When ZrHf2N (Immm, orthorhombic) is calculated with HSE, the volume is 17.7 Å³/atom.
When Sr2Cu3Ga (Fmmm) is calculated with r²SCAN, the volume is 23.2 Å³/atom.